First-principles data

Ca3Zn3Te2O12 [Ia-3d] by r2SCAN meta-GGA => C_V,m at 50 K 50 J/(mol K), C_V,m at 100 K 154 J/(mol K), C_V,m at 200 K 302 J/(mol K), C_V,m at 298 K 380 J/(mol K), C_V,m at 600 K 462 J/(mol K), C_V,m at 1000 K 484 J/(mol K)
orthorhombic Ba₂GaAsP [Pmmn, No. 59] by r2SCAN+rVV10 => energy above the ground-state hull 94 meV atom⁻¹, cohesive energy E_c 3.87 eV/atom, electronic DOS g(E_F) 0.36 per eV per atom, unrenormalised electronic heat capacity coefficient 4.25 mJ/(mol K²), ρ 4.94 g/cm3
orthorhombic Ni₃Cu₅ [Fmmm, No. 69] by PBEsol+DMFT => γ_el 23.616 mJ/(mol K²)
orthorhombic TaNi₂B₄ [Immm, No. 71], at a pressure of 4.5 GPa by PBEsol+DMFT => γ_el 6.755 mJ/(mol K²)
LaIrSn3 [I4mm] by r2SCAN meta-GGA => energy above the ground-state hull 29 meV atom⁻¹, cohesive energy E_c 4.80 eV/atom, electronic DOS g(E_F) 0.31 per eV per atom, unrenormalised electronic heat capacity coefficient 3.70 mJ/(mol K²), ρ 9.03 g/cm3, heat of formation with spin-orbit effects included -0.622 eV/atom
tetragonal Ta₄WV [P4/mmm, No. 123] by PBEsol+DMFT => γ_el 19.728 mJ/(mol K²)
amorphous silicon-carbon-oxygen (87 at.% Si, 6 at.% C and 7 at.% O, 2.470 g/cm3) by r2SCAN+rVV10 (remark: a learned potential made the glass) => vibrational entropy S_vib at 300 K 2.29 k_B per atom, energy of zero-point motion 67.5 meV atom⁻¹
tetragonal NiPtHfO₆ [P4₂nm, No. 102] by r2SCAN+U => C_V,m at 50 K 27.0 J/(mol K), C_V,m at 100 K 69.3 J/(mol K), C_V,m at 200 K 135.0 J/(mol K), C_V,m at 298 K 171.0 J/(mol K), C_V,m at 600 K 207.9 J/(mol K), C_V,m at 1000 K 217.8 J/(mol K)
MgZrPd [P-62m] by r2SCAN meta-GGA => energy above the ground-state hull 52 meV atom⁻¹, cohesive energy E_c 4.29 eV/atom, electronic DOS g(E_F) 0.79 per eV per atom, unrenormalised electronic heat capacity coefficient 5.58 mJ/(mol K²), ρ 6.47 g/cm3
Al2Fe3Ge [R-3m] by PBEsol+DMFT (remark: not the ground state) => γ_el 110.22 mJ/(mol K²)
monoclinic C₉H₇NO₄Zn [C2/c, No. 15] by r2SCAN+rVV10 => vibrational contribution to the entropy at 50 K 15 J/(mol K), vibrational contribution to the entropy at 100 K 57 J/(mol K), vibrational contribution to the entropy at 200 K 145 J/(mol K), vibrational contribution to the entropy at 298 K 224 J/(mol K), vibrational contribution to the entropy at 600 K 429 J/(mol K), vibrational contribution to the entropy at 1000 K 634 J/(mol K)
Ti4GaP [P4/mcc] by r2SCAN meta-GGA => energy above the ground-state hull 86 meV atom⁻¹, cohesive energy E_c 4.89 eV/atom, electronic DOS g(E_F) 0.47 per eV per atom, unrenormalised electronic heat capacity coefficient 6.66 mJ/(mol K²), ρ 5.24 g/cm3
CrCo5, (100) film, about 7 Å thick ({110} on the underlying cubic axes) by PBEsol+DMFT => γ_el 67.56 mJ/(mol K²)
hexagonal Mg₄RuPtSi₂ [P-6m2, No. 187] by r2SCAN meta-GGA => energy above the ground-state hull 8 meV atom⁻¹, cohesive energy E_c 4.06 eV/atom, electronic DOS g(E_F) 0.18 per eV per atom, unrenormalised electronic heat capacity coefficient 3.44 mJ/(mol K²), ρ 5.52 g/cm3, heat of formation with spin-orbit effects included -0.534 eV/atom
tetragonal BaRh₂Sb₂ [I4/mmm, No. 139] by PBEsol+DMFT => γ_el 9.470 mJ/(mol K²)
tetragonal MgHf₂Rh [P4mm, No. 99], at a pressure of 6 GPa by PBEsol+DMFT => γ_el 3.688 mJ/(mol K²)
(100) monoclinic CaNi₃Sb₂ surface [C2/m, No. 12], 7.1 Å thick film by PBEsol+DMFT => γ_el 17.880 mJ/(mol K²)
triclinic Ta₂NiGe [P-1, No. 2] by r2SCAN meta-GGA => energy above the ground-state hull 65 meV atom⁻¹, cohesive energy E_c 6.46 eV/atom, electronic DOS g(E_F) 0.67 per eV per atom, unrenormalised electronic heat capacity coefficient 6.32 mJ/(mol K²), ρ 13.51 g/cm3, heat of formation with spin-orbit effects included -0.349 eV/atom
monoclinic Sr₂La₆Cu₇FeO₂₀ [Pm, No. 6] by r2SCAN+U => energy above the ground-state hull 0.0 meV atom⁻¹, electronic DOS g(E_F) 0.07 per eV per atom, unrenormalised electronic heat capacity coefficient 5.8 mJ/(mol K²), ρ 6.75 g/cm3
rhombohedral Li(O₂)₄ [R-3m, No. 166] by r2SCAN meta-GGA => energy above the ground-state hull 56 meV atom⁻¹, cohesive energy E_c 3.01 eV/atom, electronic DOS g(E_F) 0.03 per eV per atom, unrenormalised electronic heat capacity coefficient 0.63 mJ/(mol K²), ρ 2.05 g/cm3
Zr2GaC [P63/mmc] by r2SCAN meta-GGA => energy above the ground-state hull 38 meV atom⁻¹, cohesive energy E_c 6.29 eV/atom, electronic DOS g(E_F) 0.30 per eV per atom, unrenormalised electronic heat capacity coefficient 2.80 mJ/(mol K²), ρ 6.45 g/cm3
(100) tetragonal PtNi₄Cu₄ surface [I4/mmm, No. 139], 3.8 Å thick film by PBEsol+DMFT => γ_el 152.28 mJ/(mol K²)
orthorhombic Cu₅AuGe [Cmmm, No. 65] by r2SCAN meta-GGA => energy above the ground-state hull 103 meV atom⁻¹, cohesive energy E_c 3.75 eV/atom, electronic DOS g(E_F) 0.36 per eV per atom, unrenormalised electronic heat capacity coefficient 5.95 mJ/(mol K²), ρ 9.97 g/cm3, heat of formation with spin-orbit effects included 0.074 eV/atom
Y2AsP [P4/mmm] by r2SCAN meta-GGA => energy above the ground-state hull 9 meV atom⁻¹, cohesive energy E_c 5.46 eV/atom, electronic DOS g(E_F) 0.07 per eV per atom, unrenormalised electronic heat capacity coefficient 0.68 mJ/(mol K²), ρ 4.94 g/cm3
orthorhombic La₃Pd [Pnma, No. 62] by r2SCAN meta-GGA => energy above the ground-state hull 8 meV atom⁻¹, cohesive energy E_c 4.41 eV/atom, electronic DOS g(E_F) 0.95 per eV per atom, unrenormalised electronic heat capacity coefficient 8.92 mJ/(mol K²), ρ 6.74 g/cm3
AuPd2In2 [I4mm], on the lattice of AuCu2In2 by PBEsol+DMFT => γ_el 4.220 mJ/(mol K²)
cubic Mo₃FePtN [P2₁3, No. 198] by r2SCAN meta-GGA => energy above the ground-state hull 0.0 meV atom⁻¹, cohesive energy E_c 5.67 eV/atom, electronic DOS g(E_F) 0.58 per eV per atom, unrenormalised electronic heat capacity coefficient 8.16 mJ/(mol K²), ρ 11.76 g/cm3, heat of formation with spin-orbit effects included -0.330 eV/atom
LaTe2 [Pma2] by r2SCAN+rVV10 => energy above the ground-state hull 0.0 meV atom⁻¹, cohesive energy E_c 4.72 eV/atom, electronic DOS g(E_F) 0.09 per eV per atom, unrenormalised electronic heat capacity coefficient 0.66 mJ/(mol K²), ρ 6.81 g/cm3, heat of formation with spin-orbit effects included -1.637 eV/atom [experimental value: LaTe2 (Fe2As structure, P4/nmm): density 6.82 g/cm³]
tetragonal Zn₂OS [I-42d, No. 122] by r2SCAN meta-GGA => vibrational contribution to the entropy at 50 K 9.2 J/(mol K), vibrational contribution to the entropy at 100 K 30.4 J/(mol K), vibrational contribution to the entropy at 200 K 70.8 J/(mol K), vibrational contribution to the entropy at 298 K 102.8 J/(mol K), vibrational contribution to the entropy at 600 K 166.8 J/(mol K), vibrational contribution to the entropy at 1000 K 216.4 J/(mol K)
Mg₂Ni₃Si Laves phase by DFT (PBEsol) => frequency of the lowest Γ-point optical mode (negative values denote imaginary frequencies) 125.9 cm-1, orientation-averaged linear thermal expansion coefficient α_L(300 K) 11.53 ppm/°C, linear thermal expansion coefficient perpendicular to the c axis at 300 K 12.57 ppm/°C, linear thermal expansion coefficient parallel to the c axis at 300 K 9.441 ppm/°C, macroscopic Grüneisen parameter at 300 K 1.637, Cp (300 K) 138.30 J/(mol K)
La6Ag2Zn [P-3m1] by r2SCAN meta-GGA => energy above the ground-state hull 59 meV atom⁻¹, cohesive energy E_c 3.56 eV/atom, electronic DOS g(E_F) 0.95 per eV per atom, unrenormalised electronic heat capacity coefficient 20.16 mJ/(mol K²), ρ 6.74 g/cm3
TiIrRhGa [I-4m2] by PBEsol+DMFT => γ_el 2.644 mJ/(mol K²)